First-principles data

Crystal & Space group & Method & Unit cell volume [Å³] & Number of atoms in the cell \\
\hline
indium orthotantalate & Cmmm, orthorhombic & r²SCAN & 148.2 & 12 \\